Calculated properties

[DFT-PBEsol] CsMnVF₆ (space group P312): volume of the conventional unit cell = 165.2 Å³, number of atoms in the cell = 9
[DFT-PBEsol] CeAl₄ (space group I4/mmm): conventional cell volume (Z = 2) = 198.3 Å³
[r2SCAN+rVV10] Sr₇Bi₃O₂ (space group I4/mmm): volume of the conventional unit cell (Z = 2) = 711.1 Å³
[DFT-r2SCAN] La₃RuSn (space group Pnma): cell volume V = 639.2 Å³, number of atoms in the cell = 20